Compound & Space group & Case & Method & Remark & Calculated band gap [eV] & experiment \\
\hline
AsCaZn & C2/m & - & HISS & - & 1.0 & - \\
W8Pd & I4/mmm & - & HISS & - & 0.0 & - \\
OPb & Pnma & at 3 GPa & rev-vdW-DF2 & doubtful & 1.5 & OPb (phase not stated) at ambient pressure: band gap 2.0 eV (indirect) \\
Sr3Al2Ge2 & Immm & (010) surface, 12.0 Å film & HSE06 & - & 0.0 & - \\
Mg$_5$ScY$_6$ & Immm & - & r2SCAN & - & 0.0 & - \\
O-form O$_5$P$_2$ & - & - & evGW0@r2SCAN & - & 9.6 & O5P2 (amorphous): optical gap 8.6 eV (UV absorption edge) \\
Ga$_2$Te$_3$ & R$\bar{3}$m & - & r2SCAN+rVV10 & - & 0.0 & Ga2Te3 (defect zincblende, F-43m): band gap 1.35 eV \\
NbO$_7$Y$_3$ & C222$_1$ & - & HSE06 & - & 4.4 & - \\